Computed values

According to GGA-PBEsol, lanthanum silver oxide (LaAg3O4) (Pm-3n, cubic) has a νH of 0.410, a polycrystalline longitudinal sound velocity of 4.779 km s⁻¹, a polycrystalline shear wave velocity of 1.870 km s⁻¹ and a Debye temperature from elastic wave velocities of 262.1 K.
At the GGA-PBEsol level, lanthanum iron nickel oxide (La2FeNiO6) (R-3, rhombohedral) shows a lowest q = 0 optical phonon frequency ν_opt (minus sign if imaginary) of 30.57 cm-1.